When GaPdO2 (No. 166) is calculated with r²SCAN, the mean Bader charge (Pd) is 0.47 e, the mean Bader charge (Ga) is 2.00 e and the mean Bader charge (O) is -1.23 e. In the lab, Ti3GeC2 (P63/mmc) shows a bulk modulus of 179 GPa (anvil cell compression). We ran r²SCAN on Ti3GeC2 (No. 194) and found that its bulk modulus is 188 GPa. When the (110) Ir2Ni surface (No. 71) (outermost layer Ir2Ni, subsurface Ir2Ni) is calculated with r²SCAN, the work function is 5.43 eV. We ran r²SCAN on BaMg2PtSi (I4mm) and found that its quadrupole coupling size (Mg) is 4.30 MHz, its highest NQR line (Mg) is 1.27 MHz, its field gradient Vzz (Si) is 1.26 ×10²¹ V/m² and its field gradient's asymmetry (Si) is 0.00. We ran r2SCAN+rVV10 on NaCl(100) with a LaRh(010) overlayer, coincidence cell 2 and found that its shortest distance across is 3.11 Å and its interface dipole is 0.807 eV. When TiO2(100) [P42/mnm] with a Pt6Si5(001) overlayer is calculated with r2SCAN+rVV10 (remark: this method failed a lab check: work of separation), the work of separation is 1.00 J/m². We ran r²SCAN on Ti8ON3 (C2/m) and found that its colour CIELAB (L*) is 76, its colour CIELAB (a*) is -1, its colour CIELAB (b*) is 4 and its colour CIELAB (C*) is 4. We ran r2SCAN+SOC on holes in the valence band of SnCd2SiP4 (No. 82) and found that its Seebeck coefficient at 900 K (doping 1e+18 per cm³) is 737 μV/K, its Seebeck coefficient at 900 K (doping 1e+19 per cm³) is 539 μV/K, its Seebeck coefficient at 900 K (doping 1e+20 per cm³) is 343 μV/K and its Seebeck coefficient at 900 K (doping 1e+21 per cm³) is 161 μV/K. When F-43m InAs(110) on I-42d AgAlTe2(110) is calculated with r2SCAN+rVV10 with HSE06 band edges (remark: not checked against measurements), the valence offset (film less substrate) is 0.22 eV and the conduction offset (film less substrate) is -1.45 eV. When Ba8RhPtAu2 (P2/m) is calculated with r²SCAN, the states at Fermi level with spin-orbit coupling is 0.49 per eV per atom. When Pt3S4Se2 (P3m1) is calculated with r2SCAN+rVV10, the hole mass (harmonic mean over directions) is 1.030 m_e. When Ga12BaO19 (No. 186) is calculated with r²SCAN, the energy above hull is 0.0 meV/atom, the cohesive energy is 4.99 eV/atom and the density is 6.31 g/cm³. When holes in CdGaPS (R3m) is calculated with HSE06+SOC, the highest power factor over relaxation time (300 K) is 9.2 ×10¹⁰ W/(m K² s), the highest power factor over relaxation time (600 K) is 26 ×10¹⁰ W/(m K² s) and the highest power factor over relaxation time (900 K) is 51 ×10¹⁰ W/(m K² s). We ran r²SCAN on Sr2Ni2As2N (C2/m) and found that its unscreened plasma energy of free electrons is 3.23 eV, its least unscreened plasma energy over polarisations is 1.67 eV, its lowest plasmon is 14.70 eV, its plasmonic quality −ε1/ε2 at 633 nm is 0.45, its sunlight absorbed by an opaque piece is 49 % and its daylight through a 10 nm film is 58 %. When RuRb2Br6 (No. 225) is calculated with r2SCAN+rVV10, the effective density of valence states at 300 K is 3.3e+20 per cm³, the distance to the next valence band of its spin is 0.57 eV and the distance to the valence top of the other spin is 0.51 eV. When a neutral La vacancy in Ru2LaSi2 (No. 139) (La-rich limit) is calculated with r²SCAN, the defect formation energy is 5.00 eV. We ran r2SCAN+rVV10 on amorphous Lu2O3-doped ZrO2 (3.6 mol% Lu2O3) (remark: a learned potential made the glass) and found that its density is 5.843 g/cm³, its Young's modulus is 132.648 GPa, its mean coordination of the cations is 6.589, its mean bond length is 2.145 Å and its formation energy is -3.665 eV/atom. When the (011) CoMn2Ge surface (No. 44) is calculated with r²SCAN, the surface energy is 1.71 J/m2. When C8H8N2Na2O14U (No. 2) is calculated with r2SCAN+U, the highest phonon frequency is 3769 cm-1, the highest longitudinal phonon frequency at gamma is 3769 cm-1, the mean phonon frequency is 836 cm-1, the Debye temperature of the mean phonon frequency is 1603 K, the widest phonon gap is 1713 cm-1 and the zero point energy is 155.4 meV/atom. We ran PBEsol on Al2Co2IrFeTi2 (No. 115) and found that its net moment is 0.12 μB/atom. In experiments on Be2SiO4 (R-3), the formation enthalpy is -2143 kJ/mol, or -3.1723 eV/atom (phenacite, 298 K). When Be2SiO4 (R-3) is calculated with BEEF-vdW, the energy of formation is -2.78 eV/atom. We ran r²SCAN on Fe4ZrB2 (No. 136) and found that its mean Bader basin volume (Zr) is 12.6 Å³, its mean Bader basin volume (Fe) is 11.0 Å³ and its mean Bader basin volume (B) is 10.3 Å³. When Pt3Rh3W2 (No. 6) is calculated with r²SCAN, the unscreened plasma energy of free electrons is 3.23 eV, the least unscreened plasma energy over polarisations is 3.00 eV, the sunlight absorbed by an opaque piece is 38 %, the daylight through a 10 nm film is 10 %, the width of hyperbolic range is 0.00 eV and the mean interband ε2 from 800 to 2500 nm is 48. When tetragonal MoB (under 6 GPa) is calculated with r2SCAN+SOC, the density of states within about 0.2 eV of the Fermi level is 0.304 states/eV per atom. We ran r2SCAN with HSE06 band edges on interstitial N in Hf3N4 (No. 12) (at the allowed chemical potentials that minimize its formation energy) (remark: further charges may be stable) and found that its formation energy with Fermi level at valence band top (charge +1) is 2.54 eV, its formation energy with Fermi level at valence band top (charge 0) is 3.46 eV, its formation energy with Fermi level at valence band top (charge -1) is 5.29 eV and its formation energy with Fermi level at valence band top (charge -2) is 7.58 eV. When Bi2CuSbSe5 (Cmc21) is calculated with r2SCAN+rVV10, the quadrupole coupling size (Sb) is 129 MHz and the highest NQR line (Sb) is 38.8 MHz. We ran r²SCAN on the 121Sb Mössbauer spectrum of Ru2HfSb (P4/mmm) and found that its isomer shift against InSb (Sb) is 2.54 mm/s, its quadrupole coupling (Sb) is -0.84 mm/s, its field gradient Vzz (Sb) is 1.92 ×10²¹ V/m² and its field gradient's asymmetry (Sb) is 0.00. We ran r²SCAN on Zn2Cd2S3Te (No. 160) (remark: doubtful: the gap is so narrow that the bands may be crossed or inverted) and found that its calculated smallest direct gap is 0.077 eV. When NiRu (No. 166) is calculated with HSE06, the lowest optical phonon at the zone centre (negative if imaginary) is 155.4 cm⁻¹. When Np2RhRbS4 (No. 63) is calculated with r²SCAN, the band centre from the Fermi level (filled shells, Np 5f) is -0.85 eV, the electrons per atom (filled shells, S 3p) is 4.5 and the band centre from the Fermi level (filled shells, S 3p) is -3.78 eV. We ran r²SCAN on Zn3CdMgSe5 (No. 44) and found that its lowest optical phonon at the zone centre (negative if imaginary) is 39.87 cm⁻¹, its mean electronic relative permittivity is 5.935 and its long-wavelength refractive index (mean over directions) is 2.436. We ran r2SCAN+U on Li8Mn4O11 (P1) and found that its largest spin moment within a sphere is 3.14 μB.